DFT results

monoclinic dilithium tartrate [No. 9] | r²SCAN+rVV10 and r²SCAN | elastic modulus c46: 2.2 GPa
monoclinic C₁₀H₂F₄ [No. 14] | r²SCAN+rVV10 | elastic modulus c44: 9.5 GPa | elastic modulus c55: 11.3 GPa | elastic modulus c66: 4.2 GPa | elastic modulus c15: -8.6 GPa | elastic modulus c25: 2.9 GPa | elastic modulus c35: -3.5 GPa
tetragonal Ba₂BiCoO₆ [No. 139] | r²SCAN+U | elastic modulus c11: 204 GPa | elastic modulus c12: 41.8 GPa | elastic modulus c13: 81.5 GPa | elastic modulus c33: 280 GPa | elastic modulus c44: 76.3 GPa | elastic modulus c66: 67.1 GPa
monoclinic VSbSe₄ [No. 12] | r²SCAN+rVV10 | elastic modulus c46: -3.8 GPa
rhombohedral Mg₃Pd₄Ag [No. 166] | r2SCAN meta-GGA (remark: elastically unstable) | elastic modulus c11: 171 GPa | elastic modulus c12: 98.4 GPa | elastic modulus c13: 70.4 GPa | elastic modulus c33: 197 GPa | elastic modulus c44: 11.4 GPa | elastic modulus c14: -39.3 GPa
tetragonal LaTiMnGe₂ [No. 119] | r2SCAN meta-GGA | elastic modulus c11: 151 GPa | elastic modulus c12: 52.0 GPa | elastic modulus c13: 55.9 GPa | elastic modulus c33: 142 GPa | elastic modulus c44: 66.6 GPa | elastic modulus c66: 53.0 GPa
Ni7Pt5 [P2] | r2SCAN meta-GGA | elastic modulus c11: 344 GPa | elastic modulus c12: 158 GPa | elastic modulus c13: 140 GPa | elastic modulus c22: 354 GPa | elastic modulus c23: 138 GPa | elastic modulus c33: 391 GPa
trigonal Mg₂Al₂S₅ [No. 164] | r²SCAN+rVV10 | elastic modulus c11: 125 GPa | elastic modulus c12: 42.5 GPa | elastic modulus c13: 16.6 GPa | elastic modulus c33: 58.6 GPa | elastic modulus c44: 15.3 GPa | elastic modulus c14: 2.1 GPa
hexagonal Ba₃SnN [No. 194] | r²SCAN+rVV10 | elastic modulus c11: 44.9 GPa | elastic modulus c12: 19.0 GPa | elastic modulus c13: 8.2 GPa | elastic modulus c33: 71.0 GPa | elastic modulus c44: 3.5 GPa
orthorhombic rubidium manganate(VI) [No. 62] | r²SCAN+U | elastic modulus c44: 12.3 GPa | elastic modulus c55: 16.0 GPa | elastic modulus c66: 15.0 GPa
tetragonal NbVCrRu [No. 99] | r2SCAN meta-GGA | elastic modulus c11: 337 GPa | elastic modulus c12: 76.7 GPa | elastic modulus c13: 90.8 GPa | elastic modulus c33: 375 GPa | elastic modulus c44: 65.4 GPa | elastic modulus c66: 74.4 GPa
tetragonal Pd₃PtSe₄ [No. 84] | r2SCAN meta-GGA | elastic modulus c11: 148 GPa | elastic modulus c12: 82.0 GPa | elastic modulus c13: 79.3 GPa | elastic modulus c33: 167 GPa | elastic modulus c44: 20.7 GPa | elastic modulus c66: 35.7 GPa
monoclinic Fe₂CrO₅ [No. 15] | r²SCAN+U | elastic modulus c44: 91.7 GPa | elastic modulus c55: 92.1 GPa | elastic modulus c66: 82.0 GPa | elastic modulus c15: 40.4 GPa | elastic modulus c25: 9.6 GPa | elastic modulus c35: -6.2 GPa
C12H14BrCuN2 [P-1] | r²SCAN+rVV10 | elastic modulus c45: 2.3 GPa | elastic modulus c46: -3.6 GPa | elastic modulus c56: -1.4 GPa
monoclinic K₃BaCu₇S₆ [No. 12] | r2SCAN meta-GGA | elastic modulus c44: 23.0 GPa | elastic modulus c55: 24.3 GPa | elastic modulus c66: 21.0 GPa | elastic modulus c15: -5.7 GPa | elastic modulus c25: 7.7 GPa | elastic modulus c35: 1.3 GPa
monoclinic CuCoTe₄ [No. 12] | r2SCAN meta-GGA | elastic modulus c44: 22.7 GPa | elastic modulus c55: 30.2 GPa | elastic modulus c66: 27.9 GPa | elastic modulus c15: 1.4 GPa | elastic modulus c25: 1.0 GPa | elastic modulus c35: -11.9 GPa
tetragonal ScNbSi [No. 129] | r2SCAN meta-GGA | elastic modulus c11: 148 GPa | elastic modulus c12: 148 GPa | elastic modulus c13: 66.5 GPa | elastic modulus c33: 242 GPa | elastic modulus c44: 69.3 GPa | elastic modulus c66: 115 GPa
orthorhombic La₃BiO₇ [No. 63] | r2SCAN meta-GGA | elastic modulus c44: 50.4 GPa | elastic modulus c55: 81.6 GPa | elastic modulus c66: 66.1 GPa
hexagonal BaPd₃Au₂ [No. 191] | r2SCAN meta-GGA | elastic modulus c11: 144 GPa | elastic modulus c12: 73.0 GPa | elastic modulus c13: 78.8 GPa | elastic modulus c33: 213 GPa | elastic modulus c44: 43.5 GPa
hexagonal SrHgPb [No. 186] | r2SCAN meta-GGA | elastic modulus c11: 76.3 GPa | elastic modulus c12: 39.1 GPa | elastic modulus c13: 21.1 GPa | elastic modulus c33: 47.0 GPa | elastic modulus c44: 29.6 GPa
monoclinic Fe(VO)₂(PO₄)₂ [No. 14] | r²SCAN+U | elastic modulus c11: 265 GPa | elastic modulus c12: 78.2 GPa | elastic modulus c13: 72.7 GPa | elastic modulus c22: 179 GPa | elastic modulus c23: 69.2 GPa | elastic modulus c33: 103 GPa
Rb2K2IrO4 [C2/m] | r2SCAN meta-GGA | elastic modulus c44: 15.7 GPa | elastic modulus c55: 18.5 GPa | elastic modulus c66: 13.7 GPa | elastic modulus c15: 6.2 GPa | elastic modulus c25: 5.2 GPa | elastic modulus c35: 17.0 GPa
perovskite SmTiO₃ | r²SCAN+U | elastic modulus c11: 267 GPa | elastic modulus c12: 157 GPa | elastic modulus c13: 160 GPa | elastic modulus c22: 275 GPa | elastic modulus c23: 119 GPa | elastic modulus c33: 280 GPa
orthorhombic CuScSn₂S₅ [No. 36] | r2SCAN meta-GGA | elastic modulus c44: 22.0 GPa | elastic modulus c55: 29.0 GPa | elastic modulus c66: 21.3 GPa
monoclinic C₇H₆N₂O₈ [No. 5] | r²SCAN+rVV10 | elastic modulus c44: 8.7 GPa | elastic modulus c55: 12.3 GPa | elastic modulus c66: 14.3 GPa | elastic modulus c15: -10.4 GPa | elastic modulus c25: 0.9 GPa | elastic modulus c35: -2.1 GPa
monoclinic Sr₆AsP₂N [No. 14] | r²SCAN+rVV10 | elastic modulus c11: 68.3 GPa | elastic modulus c12: 34.5 GPa | elastic modulus c13: 27.9 GPa | elastic modulus c22: 86.9 GPa | elastic modulus c23: 27.3 GPa | elastic modulus c33: 62.2 GPa
tetragonal Ir₅Pt₄ [No. 139] | r2SCAN meta-GGA | elastic modulus c11: 521 GPa | elastic modulus c12: 203 GPa | elastic modulus c13: 241 GPa | elastic modulus c33: 492 GPa | elastic modulus c44: 149 GPa | elastic modulus c66: 118 GPa
orthorhombic KMnBr₃ [No. 62] | r²SCAN+U+rVV10 | elastic modulus c11: 31.9 GPa | elastic modulus c12: 18.3 GPa | elastic modulus c13: 18.6 GPa | elastic modulus c22: 47.9 GPa | elastic modulus c23: 15.6 GPa | elastic modulus c33: 39.7 GPa
tetragonal Hf₄NiCu [No. 123] | r2SCAN meta-GGA | elastic modulus c11: 231 GPa | elastic modulus c12: 67.3 GPa | elastic modulus c13: 102 GPa | elastic modulus c33: 176 GPa | elastic modulus c44: 64.6 GPa | elastic modulus c66: 52.3 GPa
monoclinic Mg₂Au₉ [No. 12] | r2SCAN meta-GGA | elastic modulus c44: 42.7 GPa | elastic modulus c55: 24.5 GPa | elastic modulus c66: 44.0 GPa | elastic modulus c15: -7.2 GPa | elastic modulus c25: -0.2 GPa | elastic modulus c35: 6.9 GPa
triclinic GaPOSe₃ [No. 1] | r2SCAN meta-GGA | elastic modulus c24: -0.7 GPa | elastic modulus c25: -1.6 GPa | elastic modulus c26: -2.4 GPa | elastic modulus c34: -5.2 GPa | elastic modulus c35: -5.4 GPa | elastic modulus c36: 2.4 GPa
tetragonal Ta₂Rh₂In [No. 139] | r2SCAN meta-GGA | elastic modulus c11: 233 GPa | elastic modulus c12: 180 GPa | elastic modulus c13: 164 GPa | elastic modulus c33: 195 GPa | elastic modulus c44: 66.1 GPa | elastic modulus c66: 88.5 GPa